CaCuAs in P63/mmc
functional: DFT (r2SCAN)
remark: may be too low, without LO-TO splitting
maximum phonon wavenumber: 251 cm⁻¹

ThNiAl in P-62m
functional: DFT (r2SCAN)
compression modulus: 109 GPa

Gd3ZnAlS7 in P63
functional: hybrid DFT (HSE06)
calculated bandgap energy: 3.23 eV

Rb2UO2Se2 in C2/m
functional: r2SCAN+rVV10 shifted to the HSE06 gap
refractive index at 589 nm for light polarized at 20° to a: 2.00
RI at 589 nm (10° from the c axis): 2.42
RI at 589 nm (along b): 2.84